Computed values

DFT (r2SCAN) run on Hf₄ZnGeC₂ (space group P-6m2) finished: interband ε2 (3 eV) = 11, interband ε2 (5 eV) = 7.3
DFT (r2SCAN) run on ZnPt₂RhO₆ (space group Cmmm) finished: interband ε2 (3 eV) = 8.7, interband ε2 (5 eV) = 6.7